DFT results

Nb2 O15 P4 (P2_1) | DFT (r2SCAN) | volume of the conventional unit cell (42 atoms) 590.9 Å³
Eu4 Hg1 S6 Sn1 (P-3m1) | DFT-PBE | volume of the conventional unit cell (Z = 1) 304.0 Å³ | volume per atom 25.33 Å³
Ti2CSn MAX phase (P6_3/mmc) | PET-MAD-S 1.6 (machine-learned potential) | volume of the conventional unit cell 119.8 Å³ | number of formula units Z 2
Ge1 O2 Sn1 (Pmn2_1) | rev-vdW-DF2 | volume of the conventional unit cell (8 atoms) 145.1 Å³
tetragonal PtS | DFT (LDA) | volume of the conventional unit cell (4 atoms) 71.64 Å³
Cs2OsCl4F2 (I4/mmm) | r²SCAN+rVV10 | volume of the conventional unit cell 489.8 Å³ | number of formula units Z 2
Fe1 Ni1 S1 (P-3m1) | rev-vdW-DF2 | volume of the conventional unit cell 75.83 Å³ | number of formula units Z 2
Mg1 O3 Zr1 (R32) | r²SCAN+rVV10 | volume of the conventional unit cell (hexagonal axes) 346.8 Å³ | number of atoms in the cell 30
Cd3 Se2 Te2 Zn1 (Amm2) | DFT-PBEsol | volume of the conventional unit cell 473.1 Å³ | number of formula units Z 2
rock-salt TaC (Fm-3m) | DFT-PBE | volume of the conventional unit cell (Z = 4) 89.67 Å³ | volume per atom 11.21 Å³
Al1 Ba2 O6 Ru1 (Fm-3m) | hybrid DFT (HSE06) (remark: not the ground state) | volume of the conventional unit cell (40 atoms) 486.7 Å³
Mo1 Re1 S1 Se3 (P3m1) | PBE+D3(BJ) | volume of the conventional unit cell (6 atoms) 112.9 Å³
Ca1 F5 Pd1 (C2/c) | DFT (r2SCAN) | volume of the conventional unit cell 430.9 Å³ | number of formula units Z 4
Cs2CdGe3Se8 (P212121) | HSEsol | volume of the conventional unit cell 1777 Å³ | number of atoms in the cell 56 | volume per atom 31.73 Å³
CaSO4 (Pmn21) | DFT (r2SCAN) | volume of the conventional unit cell (12 atoms) 153.5 Å³ | volume per atom 12.79 Å³
O2 Si1 (I4_132) | DFT-PBE | volume of the conventional unit cell (Z = 12) 965.2 Å³